First-principles data

At the DFT (r2SCAN) level, Ni<sub>5</sub>Au [P4/mmm, tetragonal] shows a crystallographic density D<sub>x</sub> of 11.50 g/cc, a ⟨d<sub>NN</sub>⟩ of 2.461 Å, an a of 2.611 Å, a lattice constant c of 10.38 Å and a mean distance between the nickel site and the 12 closest atoms of 2.535 Å.